Calculated properties

At the DSH level, a Te substitutional on Po in K3TaSe2Po2 [Fmm2] (substitution level 1/8) shows a calculated widest gap near the Fermi level of 2.767 eV and a calculated gap between filled and empty levels of 2.767 eV.
According to r2SCAN, the (110) surface of L12 Cu3Al [Pm-3m] (ending in half a plane of Cu over CuAl) has a surface energy of 1.7 J/m².
According to r2SCAN, Cu2MgSiSe4 [Pmn21] has an electronic permittivity by r2SCAN of 7.04.
According to r2SCAN+rVV10, the AuInSe2 (001) surface [I-42m] (Au termination above 2 Se) has an outer atoms move out from slab middle (Au) of -0.03 Å.
According to r2SCAN+rVV10, BaIn2Te4 [Cccm] has a density of 5.51 g/cm³, an energy above competing phases of -56 meV/atom and a cohesive energy of 3.46 eV/atom.
At the HSE06 level, BaSrCa2Te4 [P2/m] shows an electronic permittivity of 5.56, a refractive index of 2.36, a birefringence of 0.011, a reflectance below the gap of 0.163 and an electronic polarisability of 41.4 Å³ per formula unit.
According to EAM (force field), Ta2W4Mo [R-3m] has a lowest optical phonon at the zone centre (negative if imaginary) of 113.4 cm⁻¹.
According to DD-r2SCANH with spin-orbit coupling, AlAsO4 [I41md] has a calculated band gap of 4.1 eV.
At the PBEsol level, YHfIr2 [Immm] shows a volume of 18 Å³ per atom.
According to r2SCAN+rVV10, a-Se0.56As0.21In0.17S0.06 (remark: a learned potential made the glass) has a harmonic heat capacity (500 K) of 0.301 J/(g K) and a harmonic heat capacity (600 K) of 0.303 J/(g K).
According to r2SCAN, HfTiNb14 [Cmmm] has a mean Bader basin volume (Hf) of 16.9 Å³, a mean Bader basin volume (Ti) of 12.5 Å³ and a mean Bader basin volume (Nb) of 18.7 Å³.
According to r2SCAN, BiIn3Te2 [I4/mmm] has a plasma energy of 5.7 eV, a root mean square Fermi speed of 1.05 ×10⁶ m/s, a states of both spins at Fermi level of 0.34 per eV per atom, an electron phonon coupling lambda of 0.61, a transport electron phonon coupling of 0.66 and a phonon energy below which half of the transport coupling lies of 9.0 meV.
At the r2SCAN level, Pd6Zn2Si [P-62m] shows a mean interband ε2 from 800 to 2500 nm of 33.
According to r2SCAN, CaPt2B [P6222] has a field gradient Vzz (Ca) of 1.19 ×10²¹ V/m², a field gradient's asymmetry (Ca) of 0.86, a quadrupole coupling size (Ca) of 1.17 MHz, a highest NQR line (Ca) of 0.231 MHz, a field gradient Vzz (B) of -1.07 ×10²¹ V/m² and a field gradient's asymmetry (B) of 0.79.
At the r2SCAN+rVV10 level, RuBi4I2 [I4/m] shows a shear modulus of 8.7 GPa, a Young's modulus of 22.5 GPa, a Poisson ratio of 0.30, a density of 8.25 g/cm³, a hydrostatic bulk modulus of 17.4 GPa and a universal anisotropy index of 7.3.
At the PET-OMat-S (machine-learned potential) level, EuS2 [Immm] shows an elastic Debye temperature of 227.8 K.